First-principles data

rev-vdW-DF2 run on Sr3Ca3GeS8 [R-3m] finished: cell volume V (hexagonal axes, Z = 3) = 1171 Å³
r²SCAN run on Y₈Ge₅As [I4̄] finished: cell volume V (28 atoms) = 686.8 Å³, volume per atom = 24.53 Å³
GGA-PBE run on Ta₂ScLaO₈ [C2] finished: cell volume V (24 atoms) = 305.4 Å³
GGA-PBE run on InAlAsSb [R3m] finished: cell volume V (hexagonal axes) = 359.0 Å³, number of formula units Z = 3
r²SCAN run on ordered MgHf₀.₅Zr₀.₅Sb₂ [P2/m] finished: cell volume V = 205.2 Å³, number of atoms in the cell = 8
MACE-MPA-0 (machine-learned potential) run on TaGa [Cmmm] finished: cell volume V (Z = 2) = 67.19 Å³
HSE run on PdCaSb [P6₃/mmc] finished: cell volume V = 151.0 Å³, number of formula units Z = 2, volume per atom = 25.17 Å³
r2SCAN+U run on WFe₂Ba₃O₉ [P6₃mc] finished: cell volume V = 409.5 Å³, number of atoms in the cell = 30, volume per atom = 13.65 Å³
r²SCAN run on Ru₂AcC₂ [Fddd] finished: cell volume V (40 atoms) = 588.4 Å³
GGA-PBE run on WGeO₄ [Pnna] finished: cell volume V (Z = 4) = 328.5 Å³
r²SCAN run on LaYGa2Al2 [P-3m1] finished: cell volume V (6 atoms) = 138.2 Å³
GGA-PBEsol run on half-Heusler MgNaP finished: cell volume V (12 atoms) = 252.4 Å³
r2SCAN+rVV10 run on AgKO₂ [C2/m] finished: cell volume V = 248.6 Å³, number of formula units Z = 4
PET-MAD-S 1.6+D3(BJ) (machine-learned potential) run on Y2Sc3In2N7 [Imm2] finished: cell volume V = 351.1 Å³, number of atoms in the cell = 28
SevenNet-0 (machine-learned potential) run on Al₃Co₃Nb₂TaLi₃ [Cc] finished: cell volume V (Z = 4) = 654.8 Å³
r2SCAN+U run on CoMgAc₂O₆ [Fm3̄m] finished: cell volume V = 479.2 Å³, number of formula units Z = 4
r²SCAN run on B2 VFe (remark: doubtful) finished: cell volume V (2 atoms) = 25.39 Å³
r²SCAN run on Pb2NbZrO6 [P4/mmm] finished: cell volume V (10 atoms) = 139.0 Å³, volume per atom = 13.90 Å³
RPBE run on Ni₂Pt₃Co₂Fe [P4mm] finished: cell volume V (Z = 1) = 106.3 Å³
r²SCAN run on NpOsB4 [Cmmm] finished: cell volume V (Z = 4) = 247.4 Å³, volume per atom = 10.31 Å³
GGA-PBEsol run on HfTiPb₂O₆ [Amm2] (remark: doubtful) finished: cell volume V = 266.9 Å³, number of formula units Z = 2
PET-OMat-S (machine-learned potential) run on RuSiS₄ [Cmmm] finished: cell volume V (Z = 2) = 208.7 Å³, volume per atom = 17.39 Å³
GGA-PBEsol run on TiMo6 [Fmmm] finished: cell volume V = 429.9 Å³, number of atoms in the cell = 28
LDA run on ordered Cd₀.₈Hg₀.₂Se [R3m] finished: cell volume V (hexagonal axes, 30 atoms) = 829.9 Å³
GGA-PBEsol run on TiLi₂SiO₅ [P1̄] finished: cell volume V (18 atoms) = 178.9 Å³, volume per atom = 9.940 Å³
r2SCAN+D4 run on cinnabar-type HgO finished: cell volume V = 98.39 Å³, number of atoms in the cell = 6, volume per atom = 16.40 Å³
GGA-PBE run on YCeS₂ [R3̄m] finished: cell volume V (hexagonal axes, Z = 3) = 266.9 Å³
r²SCAN run on Ca4As2Te [I-42d] finished: cell volume V (Z = 4) = 755.4 Å³
GGA-PBEsol run on Pt3Tl7 [Im-3m] finished: cell volume V = 923.1 Å³, number of atoms in the cell = 40
r²SCAN run on AgPtSb [F4̄3m] finished: cell volume V (12 atoms) = 251.8 Å³
GGA-PBEsol run on Zn₃P₂O₈ [P1̄] finished: cell volume V (13 atoms) = 146.1 Å³
GGA-PBEsol run on cubic GeSe finished: cell volume V (Z = 4) = 171.8 Å³